1. NiSnO3 in R-3, rhombohedral: r²SCAN+U averaged Ni self-IFC 178 N/m, averaged Sn self-IFC 426 N/m, averaged O self-IFC 216 N/m
2. a-In0.66Sn0.2Mg0.14O1.53: r²SCAN+rVV10 (remark: a learned potential made the glass) Born effective charge averaged over In atoms 3.28 e, Born effective charge averaged over Mg atoms 2.08 e, Born effective charge averaged over O atoms -2.12 e, Born effective charge averaged over Sn atoms 3.95 e
3. IrNi3Se8 in P-3m1, trigonal, atomically thin sheet, 1 ML: vdW-DF-cx (remark: doubtful: it includes the strain energy of another functional's geometry) ΔH_f -0.14 eV per atom
4. Sr4CdHgAs4 in Cm, monoclinic: HISS average volume per atom 28.8 A^3/atom
5. HfNb2Zn6 in R-3m: r2SCAN EFG V_zz (Hf) -40.8 ×10²¹ V/m², hafnium electric field gradient (EFG) asymmetry parameter 0.00, absolute value of eQV_zz/h at the hafnium nucleus 3327 MHz, highest Hf NQR frequency 713 MHz, EFG V_zz (Nb) -18.8 ×10²¹ V/m², niobium electric field gradient (EFG) asymmetry parameter 0.00
6. Ca3Mg2Sb4 in C2/m, monoclinic: r²SCAN+rVV10 C44 31.3 GPa, C55 26.4 GPa, C66 16.0 GPa, C15 6.9 GPa, C25 1.8 GPa, C35 10.1 GPa
7. TaRhTe4 in Pmn21, orthorhombic: r²SCAN+rVV10 bulk elastic modulus 38 GPa
8. B11Cu44Ni16Zr29 metallic glass: r2SCAN (remark: a learned potential made the glass; not converged) Seebeck coefficient α (T = 300 K) 0.2 μV/K
9. Pb2CdSnSe4 in R-3m, rhombohedral: PBEsol frequency of the lowest Γ-point optical mode (negative values denote imaginary frequencies) 41.60 cm-1
10. CuScHfSe4 in Imma, orthorhombic, Cu-site vacancy: r²SCAN with HSE06 band edges ε(0/-) − E_v 0.01 eV, E_c − ε(0/-) 0.58 eV
11. antifluorite Li2Te in Fm-3m, cubic: HSE06 with spin-orbit coupling minimum direct gap minus fundamental gap from HSE06 with spin-orbit coupling 0.87 eV, HSE06 band gap reduction due to spin-orbit coupling 0.29 eV
12. zinc telluride/Al0.125In0.875As heterojunction, pseudomorphic on ZnTe(110): HSE06 + spin-orbit coupling valence band discontinuity ΔE_v (positive if higher in ZnTe) -0.090 eV, calculated band gap of ZnTe 1.989 eV, calculated band gap of Al0.125In0.875As 0.455 eV
13. C20H12Cl4N2 in P21/c, monoclinic: HSE06 calculated E_gap 2.80 eV
14. GaTeCl in Pnnm, orthorhombic: r²SCAN+rVV10 energy above hull (E_hull) 0.0 meV/atom, E_coh per atom 3.16 eV per atom, theoretical density 4.49 g/cc, formation energy with SOC -0.872 eV per atom; vs experimental value: GaTeCl (phase not stated): density 4.17 g/cm³
15. Ca2N2F in C2/c, monoclinic: r2SCAN lattice vibrational free energy at 50 K 62 meV/atom, lattice vibrational free energy at 100 K 60 meV/atom, lattice vibrational free energy at 200 K 51 meV/atom, lattice vibrational free energy at 298 K 33 meV/atom, lattice vibrational free energy at 600 K -59 meV/atom, lattice vibrational free energy at 1000 K -236 meV/atom
16. Zn2GeO4 in P4122: r2SCAN Pugh ratio (K/G) 2.41, P-wave velocity V_P 6.90 km/s, transverse elastic wave velocity v_t 3.57 km/s, average acoustic velocity 4.00 km/s, Debye temperature T_D 545 K, minimum phonon thermal conductivity 1.6 W/m-K
17. In3Sn3Se8 in R-3m, rhombohedral, Cl atom occupying a Se lattice site (next to 1 In and 3 Sn), 1 in every 16 substituted: PBEsol density of states within about 0.4 eV of the Fermi energy 0.261 states/eV per atom
18. SrCaSn2Te4 in P2/m, monoclinic: r²SCAN+rVV10 rms atomic displacement of strontium per Cartesian direction at 0 K 0.045 angstrom, rms atomic displacement of calcium per Cartesian direction at 0 K 0.057 angstrom, rms atomic displacement of tin per Cartesian direction at 0 K 0.048 angstrom, rms atomic displacement of tellurium per Cartesian direction at 0 K 0.042 angstrom
19. V(BF4)2 in C2/m, monoclinic: r²SCAN+U+rVV10 pressure coefficient of the band gap dE_g/dP -20.3 meV/GPa, calculated hydrostatic deformation potential of the gap (dE_g/dlnV) 0.31 eV, calculated V(∂E_g^dir/∂V) 0.24 eV, d ln M/d ln V 0.01, modulus of hydrostatic compression 15.5 GPa
20. yttrium nitride (100)/strontium titanate (100) heterojunction: r²SCAN+rVV10 with HSE06 band edges valence band discontinuity ΔE_v (positive if higher in YN) 1.57 eV, conduction band discontinuity ΔE_c (positive if higher in YN) -0.703 eV
21. Ca2Pd4InGe3 in P-4m2: r2SCAN nearest-neighbour bond length d(Pd–Ge) 2.44 angstrom, nearest-neighbour bond length d(Pd–In) 2.66 angstrom, nearest-neighbour bond length d(Ca–Pd) 3.24 angstrom
22. YSc5In6 in Immm, (011) surface, ending in half a plane of Y over In: r2SCAN vacuum work function 3.35 eV
23. C14H20N2S2 in P-1: r²SCAN+rVV10 avg. Bader charge (C) 0.11 e, avg. Bader charge (H) 0.04 e, avg. Bader charge (N) -1.17 e, avg. Bader charge (S) 0.04 e
24. BaOsGa3 in Pm-3m, cubic: PBEsol bulk elastic modulus 92 GPa